Calculated properties

Task: estimate the the RPA on a reaction (on r2SCAN's orbitals, with some energies from r2SCAN) result for VCrCu2O4 (space group P2/m) (reaction: anode_Li) (remark: from its rivals).
Answer: average discharge voltage to a 0.05 V cutoff vs. Li metal (RPA) 1.14 V